r²SCAN predicts that Ga5CuSe8 [No. 111] has a mean on-site interatomic force constant (IFC) for Cu of 64 N/m, a mean on-site interatomic force constant (IFC) for Ga of 149 N/m and a mean on-site interatomic force constant (IFC) for Se of 132 N/m.
r²SCAN predicts that Ru7U4As6 [No. 229] has a shear modulus μ of 91.1 GPa, a Young's modulus E of 233 GPa, a Poisson coefficient of 0.28, a mass per unit volume of 12 g/cm^3, an inverse volume compressibility of 176 GPa and an elastic anisotropy (universal index) of 0.01.
HSE06 predicts that Ag2SiTe4 [No. 121] has a calculated bandgap energy of 0.00 eV.
r²SCAN predicts that TcRaH9 [No. 194] has an average electron effective mass of 1.20 m_e.
r²SCAN gives PtBaF [No. 166] a distance to the convex hull of 66 meV per atom, a cohesive energy of 5.32 eV/atom, a mass per unit volume of 8.41 g/cm^3 and a formation energy with SOC of -2.434 eV/atom.
r2SCAN with HSE06 band edges gives interstitial Zr (Zr(i)) in NZP-type RbZr2P3O12 (at the chemical potential limit most favorable to the defect) (remark: further charges may be stable) an E_form (E_F at midgap) of 2.89 eV.
r²SCAN predicts that Al4AuRh3 [No. 123] has an interband contribution to ε_2 at 3 eV of 8.9 and an interband contribution to ε_2 at 5 eV of 5.3.
r2SCAN+rVV10 predicts that Zn2Cd2Te3Se [No. 5] has a mean on-site interatomic force constant (IFC) for Cd of 81 N/m, a mean on-site interatomic force constant (IFC) for Zn of 87 N/m, a mean on-site interatomic force constant (IFC) for Te of 118 N/m and a mean on-site interatomic force constant (IFC) for Se of 120 N/m.